GW (G0W0@LDA) run on rock-salt MgSe in Fm-3m, -1% biaxial strain in the (001) plane finished: computed energy band gap = 2.70 eV [expt.: unstrained MgSe (zinc blende, F-43m): band gap = 4.05 eV (300 K)]
r2SCAN+rVV10 run on monoclinic SbSe₂ in No. 12, at 300 K finished: 50% quantile of the κ_L-weighted phonon frequency distribution = 36 cm^-1, 90% quantile of the κ_L-weighted phonon frequency distribution = 97 cm^-1
r2SCAN+rVV10 run on monoclinic GdCI in No. 12 finished: main component V_zz of the EFG tensor at Gd = -12.1 ×10²¹ V/m², Gd quadrupolar asymmetry parameter η_Q = 0.34, absolute value of eQV_zz/h at the gadolinium nucleus = 372 MHz, highest nuclear quadrupole resonance frequency of gadolinium = 189 MHz, main component V_zz of the EFG tensor at C = -5.06 ×10²¹ V/m², C quadrupolar asymmetry parameter η_Q = 0.18
LDA run on rhombohedral Ga₂In₃B₂P₇ in No. 160 finished: computed energy band gap = 0.00 eV
r²SCAN run on rhombohedral CoMn₃Ta₂ in No. 166 finished: K_0 = 186 GPa
r2SCAN with HSE06 band edges run on rhombohedral ZrMgN₂ in No. 166, Mgᵢ center (remark: further charges may be stable) finished: (2+/1+) thermodynamic transition level above the valence band edge = 2.03 eV, (2+/1+) thermodynamic transition level below the conduction band edge = 0.01 eV, (1+/0) thermodynamic transition level below the conduction band edge = 0.00 eV
r2SCANh run on tetragonal Al₇GaZn₁₆Ag₈O₃₂ in No. 121 finished: E_f = -1.80 eV atom⁻¹
r2SCAN+rVV10 shifted to the HSE06 gap run on trigonal Sn₂Cs₃GeBr₉ in No. 164 finished: computed excess of the optical onset over the energy gap = 0.04 eV, energy at which direct absorption first reaches 10 per micrometre = 1.88 eV, direct absorption coefficient at 589 nm = 14 per μm, ideal solar cell efficiency η (thickness L = 0.5 μm, direct absorption) = 23.6 %
HSE06 run on orthorhombic ScNaCl₄ in No. 60 finished: clamped-ion dielectric permittivity ε(∞) = 2.85, index of refraction (n) = 1.69, birefringence Δn = 0.049, reflectance in the transparent region below the gap = 0.065, electronic part of the polarisability (α_el) = 13.5 Å³ per formula unit
r²SCAN run on Ca2Zr7O16 in R-3, neutral Ca vacancy, Ca-rich finished: formation enthalpy = 9.79 eV
r²SCAN run on trigonal Mo₂Ti₆Zr in No. 164 finished: Drude plasma frequency = 2.85 eV, root mean square (RMS) electron velocity on the Fermi surface = 2.21 ×10⁵ m/s, interconnect figure of merit ρλ = 14.6 ×10⁻¹⁶ Ω m², minimum plasma energy ħω_p = 2.21 eV, ω_p,max = 3.12 eV, product of bulk resistivity and mean free path (ρ_0λ) along the optimal axis = 12.3 ×10⁻¹⁶ Ω m²
r²SCAN run on orthorhombic Ga₃Zn₃Nb₂ in No. 69 finished: K_0 = 139 GPa
HSE06+SOC run on Sc₂ZnO₄ spinel, CB electrons finished: S (300 K, doping 1e+18 cm⁻³) = -393 μV K⁻¹, S (300 K, doping 1e+19 cm⁻³) = -204 μV K⁻¹, S (300 K, doping 1e+20 cm⁻³) = -64 μV K⁻¹
mBEEF run on trigonal Ga₄NP₂Sb in No. 156 finished: near-Fermi-level density of states (DOS, window half-width ≈ 0.2 eV) = 0.106 states/eV per atom
r2SCAN with HSE06 band edges run on TiNiGa on Si(001) (remark: this method failed its lab check) finished: Schottky barrier to the conduction band = 0.28 eV, Schottky barrier to the valence band = 0.84 eV
r2SCAN+rVV10 run on rock-salt barium telluride (110) in No. 225, BaTe-terminated, with BaTe beneath, from the bulk band edges finished: VBM depth below vacuum = 4.61 eV [expt.: BaTe (cubic, Fm-3m): surface ionisation energy = 4.8 eV (298 K, photoelectric threshold)]